{"formula": "tetragonal Sc3HfCu2", "sg": "P4/mmm, tetragonal", "xc": "r2SCAN meta-GGA", "remark": "metallic, and in good metals electrons carry most of the heat", "carrier thermal conductivity LσT at 300 K calculated with PBEsol [W m-1 K-1]": 17, "B/G ratio": 1.91, "longitudinal elastic wave velocity (vl) [km/s]": 4.78, "shear sound velocity [km/s]": 2.66, "average speed of sound [km/s]": 2.96, "Debye characteristic temperature [K]": 330, "minimum lattice thermal conductivity κ_min [W m-1 K-1]": 0.79}
{"formula": "sulvanite-type Cu3VSe4", "xc": "r2SCAN meta-GGA", "computed band gap Eg [eV]": 0.99}
{"formula": "tetragonal NdOs4B4", "sg": "P4_2/n, tetragonal", "xc": "r2SCAN meta-GGA", "plasma frequency [eV]": 2.04, "rms Fermi velocity ⟨v_F²⟩^(1/2) [×10⁵ m/s]": 1.64, "λ × ρ0 [×10⁻¹⁶ Ω m²]": 21.1, "lowest free-carrier plasma energy [eV]": 2.01, "Drude plasma energy (maximum over directions) [eV]": 2.10, "ρ × λ (best axis) [×10⁻¹⁶ Ω m²]": 19.5}
{"formula": "tetragonal Ag15Al4Sn", "sg": "P4/mmm, tetragonal", "xc": "r2SCAN meta-GGA", "product of resistivity and electron mean free path along the least favourable axis [×10⁻¹⁶ Ω m²]": 12.6}
{"formula": "orthorhombic CuGeO3", "sg": "Pbcm, orthorhombic", "xc": "r2SCAN+U", "largest atomic magnetic moment [μB]": 0.71, "magnetisation μ0M [T]": 0.00, "ferromagnetic stabilization energy relative to the lowest competing magnetic order [meV per magnetic atom]": -0.7}
{"formula": "Ba2AlZrS5", "sg": "Cmc21", "xc": "r2SCAN+rVV10", "remark": "has imaginary modes", "phonon ω_min (imaginary modes negative) [cm^-1]": -105, "maximum phonon frequency [cm^-1]": 505}
{"formula": "triclinic K3H2At3", "sg": "P-1, triclinic", "xc": "r2SCAN+rVV10", "Vzz(H) [×10²¹ V/m²]": 2.97, "(Vxx − Vyy)/Vzz at the H site": 0.06, "magnitude of CQ(H) [MHz]": 0.205, "highest-frequency H NQR line [MHz]": 0.157}
{"formula": "rhombohedral ordered Bi2Te1.5S1.5", "sg": "R3m, rhombohedral", "case": "negative charge carriers (e⁻)", "xc": "r2SCAN + SOC", "remark": "The undoped crystal's own electrons and holes change the coefficient by 10 μV/K or more up to 10¹⁹ per cm³ at 300 K, up to 10²⁰ at 600 K and up to 10²⁰ at 900 K, and the second set's often at heavier doping and lower temperature too. Those values, of which some even have their sign reversed, hang on the gap, and on giving electrons and holes the same relaxation time. r2SCAN usually makes a gap too narrow. HSE06 gives these bands a gap of 0.03 eV", "thermoelectric power at 600 K and a carrier density of 1e+20 cm⁻³ [uV/K]": -83}
{"formula": "hexagonal ScTi2Zn6", "sg": "P6/mmm, hexagonal", "xc": "r2SCAN meta-GGA", "modulus of elasticity in shear [GPa]": 70.5, "E [GPa]": 172, "ν": 0.22, "mass per unit volume [g/cm3]": 6.29, "modulus of hydrostatic compression [GPa]": 99.9, "universal elastic anisotropy (AU)": 0.14}
{"formula": "monoclinic Ba2NpZrO6", "sg": "C2/m, monoclinic", "xc": "HSE06 hybrid DFT", "computed lowest direct bandgap [eV]": 3.74}
{"formula": "tetragonal Nb8Ni2PdSb4", "sg": "I-42m, tetragonal", "xc": "r2SCAN meta-GGA", "Fermi-level density of states [per eV per atom]": 0.69}
{"formula": "tetragonal NaFeP", "sg": "P4/nmm, tetragonal", "xc": "vdW-DF-cx", "lowest zone-centre optic mode frequency (negative when imaginary) [cm^-1]": 184.1}
{"formula": "orthorhombic Zr3RhPd2", "sg": "Cmmm, orthorhombic", "xc": "r2SCAN meta-GGA", "unscreened free-electron (Drude) plasma energy [eV]": 5.02, "minimum unscreened plasma energy over polarizations [eV]": 3.88, "energy of the lowest plasmon mode [eV]": 11.63, "plasmonic figure of merit −ε′/ε″ at 633 nm": 0.63, "absorptance averaged over the solar spectrum in the opaque limit [%]": 36, "visible light transmittance of a 10 nm film [%]": 39}
{"formula": "monoclinic BaTe2", "sg": "C2/m, monoclinic", "xc": "r2SCAN+rVV10", "energy above the ground-state hull [meV/atom]": 85, "E_coh [eV/atom]": 3.76, "mass per unit volume [g/cm3]": 5.43, "formation energy E_f calculated with spin–orbit coupling (SOC) [eV/atom]": -1.342}
{"formula": "tetragonal Ba2AuIn3Sn4", "sg": "P-4m2, tetragonal", "xc": "r2SCAN meta-GGA", "optical absorption per unit volume of a small spherical particle in water between 400 and 700 nm [μm²/μm³]": 14, "optical absorption per unit volume of a small spherical particle in water between 700 and 1350 nm [μm²/μm³]": 4.7}
{"formula": "tetragonal Sn2O(SO4)", "sg": "P-42_1c, tetragonal", "case": "In(Sn) center, Wyckoff position 8e at (0.02, 0.29, 0.76)", "xc": "DD-RSH-CAM", "(3+/1+) thermodynamic transition level above the valence band edge [eV]": 1.70, "(3+/1+) thermodynamic transition level below the conduction band edge [eV]": 4.12, "(1+/1-) thermodynamic transition level above the valence band edge [eV]": 2.78, "(1+/1-) thermodynamic transition level below the conduction band edge [eV]": 3.04}
{"formula": "Rb4OsO4", "sg": "C2/m", "xc": "GGA-PBEsol", "net magnetic moment μ [μB/atom]": 0.22}
{"formula": "hexagonal Y7Rh3", "sg": "P6_3mc, hexagonal", "xc": "Meep, on r2SCAN", "polarization extinction ratio (PER) of the wire grid at 365 nm [dB]": 27.1, "wire-grid polarizer transmittance at 365 nm [%]": 67}
{"formula": "triclinic AgMnO3", "sg": "P-1, triclinic", "xc": "r2SCAN+U", "Ag local moment [μB]": -0.39, "Mn local moment [μB]": 2.58}
{"formula": "tetragonal YAgSe2", "sg": "P-42_1m, tetragonal", "xc": "PET-OMat-S+D3(BJ) (machine-learned potential)", "VRH shear modulus G [GPa]": 28.45, "Hill-averaged Young's modulus [GPa]": 72.72, "elastic stiffness c11 [GPa]": 89.51, "elastic stiffness c12 [GPa]": 40.53, "elastic stiffness c13 [GPa]": 40.52, "elastic stiffness c33 [GPa]": 71.75}
{"formula": "monoclinic Pb3Bi2Te6", "sg": "C2/m, monoclinic", "xc": "r2SCAN+rVV10", "atomic volume [Å^3/atom]": 35.3}
{"formula": "rhombohedral Li2SrZn2Ge2", "sg": "R-3m, rhombohedral", "xc": "r2SCAN meta-GGA", "Vzz(Li) [×10²¹ V/m²]": -0.02, "Vzz(Sr) [×10²¹ V/m²]": -0.74, "(Vxx − Vyy)/Vzz at the Sr site": 0.00, "magnitude of CQ(Sr) [MHz]": 5.44, "highest-frequency Sr NQR line [MHz]": 0.907, "Vzz(Zn) [×10²¹ V/m²]": 9.51}
{"formula": "CdZnTe2(001) [P-4m2] [zincblende (100)]/AlSb(100) [F-43m] junction, coincidence cell 2", "xc": "r2SCAN+rVV10", "d_min across the interface [Å]": 2.58}
{"formula": "ScHfNi2", "sg": "Amm2", "xc": "r2SCAN meta-GGA", "ε1 at 633 nm": -1.8, "optical dielectric constant (imaginary part, 633 nm)": 21}
{"formula": "LiNbO3-type ZnSnO3", "case": "start: r²SCAN", "xc": "GW (G0W0 from r2SCAN)", "computed band gap Eg [eV]": 3.64, "experiment": "band gap = 3.4 eV"}
{"formula": "rhombohedral K2HgUI6", "sg": "R3, rhombohedral", "xc": "HSE06 hybrid DFT", "size of the largest magnetic moment inside any uranium atomic sphere [μB]": 2.04}
{"formula": "LaMgPd2P2", "sg": "P-3m1", "xc": "r2SCAN meta-GGA", "product of resistivity and electron mean free path along the least favourable axis [×10⁻¹⁶ Ω m²]": 42.4}
{"formula": "Mn2CuCd", "sg": "F-43m", "xc": "DFT-LDA", "net magnetic moment μ [μB/atom]": 0.06}
{"formula": "triclinic MgNiCo5O12", "sg": "P1, triclinic", "xc": "r2SCAN+U+rVV10", "C45 [GPa]": -0.2, "C46 [GPa]": 4.2, "C56 [GPa]": -0.1}
{"formula": "TiRhCu2", "sg": "I4/mmm", "xc": "DFT-LDA", "remark": "doubtful: differences from other cells or methods may come from unequal k-meshes, smearings or other settings; without LO-TO splitting", "highest phonon wavenumber at q = 0 (without LO–TO splitting) [cm^-1]": 272}
{"formula": "BiSb7", "sg": "Pm", "xc": "r2SCAN+rVV10", "mean Bader effective charge QB of Bi [e]": 0.19, "mean Bader effective charge QB of Sb [e]": -0.03}
{"formula": "triclinic K3Ba2WO6", "sg": "P-1, triclinic", "xc": "r2SCAN+U", "m*_DOS (electrons) [mₑ]": 0.52, "effective density of states in the conduction band at 300 K [cm^-3]": 9.5e+18, "energy offset of the next same-spin conduction band [eV]": 0.80, "exchange splitting between the conduction band minima of the two spin channels [eV]": 0.03, "hole effective mass mh* [mₑ]": 17, "density-of-states mass md* for holes [mₑ]": 12}